DFT results

r2SCAN run on orthorhombic W2Si3Ge [Amm2], (010) surface plane, t_film = 4.6 Å (remark: doubtful) finished: density of states within about 0.2 eV of the Fermi level = 0.642 states/eV per atom
r2SCAN run on Yb5Si3 [P63/mcm], (10-11) surface, 9.5 Å film (remark: doubtful) finished: density of states within about 0.2 eV of the Fermi level = 4.705 states/eV per atom
HSE06 run on CdCo2P2 [I4/mmm] finished: density of states within about 0.2 eV of the Fermi level = 0.292 states/eV per atom, shear modulus (Hill average) = 60.49 GPa, Young's modulus (Hill average) = 163.1 GPa, elastic constant C11 = 262.3 GPa, elastic constant C12 = 126.3 GPa, elastic constant C13 = 137.4 GPa
LDA run on trigonal CuAuAgSn2 [P3m1] finished: density of states within about 0.2 eV of the Fermi level = 0.419 states/eV per atom
PBEsol run on tetragonal Sm2SbO2 [I4/mmm] finished: density of states within about 0.2 eV of the Fermi level = 3.288 states/eV per atom, spin polarisation near the Fermi level = 95.84 %, largest spin moment on one atom = 5.029 μB
PBEsol run on monoclinic In2Sn [C2/m], (110) surface plane, t_film = 8.4 Å finished: density of states within about 0.2 eV of the Fermi level = 0.436 states/eV per atom
LAK run on hexagonal HfTiP [P-62m], uniaxial strain ∥ [11-20]: +1% finished: density of states within about 0.2 eV of the Fermi level = 0.836 states/eV per atom, energy relative to the unstrained cell = 1.308 meV/atom, uniaxial stress, positive in tension = 2.289 GPa
WC run on Ru3Rh2Pt [P3m1] finished: density of states within about 0.2 eV of the Fermi level = 1.135 states/eV per atom